Formula & Space group & Theory & Remark & Total magnetic moment [μB per formula unit] \\
\hline
tetragonal LaPtSi & I4₁md, tetragonal & r²SCAN+rVV10 & - & 0.00 \\
orthorhombic BaCdO₂ & Pnma, orthorhombic & HSE06 hybrid DFT & - & 0.00 \\
orthorhombic LaCd₃ & Cmcm, orthorhombic & r2SCAN meta-GGA & - & 0.00 \\
tetragonal Ti₂CoCu & P4/mmm, tetragonal & vdW-DF-C09 & - & 0.00 \\
hexagonal V₄BAsP & P6̄2m, hexagonal & DFT (PBE) & - & 0.00 \\
tetragonal Ta₆W₅Sb₂ & P4/mmm, tetragonal & r2SCAN meta-GGA & - & 0.00 \\
triclinic Y₂BiNiO₆ & P1, triclinic & r²SCAN+U+rVV10 & the magnetic order is undecided & 0.67 \\
rhombohedral Cu₃VS₃ & R3c, rhombohedral & r²SCAN+rVV10 & - & 2.00 \\
orthorhombic TaCoB & Pmmn, orthorhombic & DFT (PBE) & - & 0.00 \\
rhombohedral MgPdF₆ & R3̄, rhombohedral & r2SCAN meta-GGA & - & 0.00 \\
tetragonal VMo₇ & P4/mmm, tetragonal & r2SCAN meta-GGA & - & 0.00 \\
cubic Hf₃InC & Pm3̄m, cubic & r2SCAN meta-GGA & - & 0.00 \\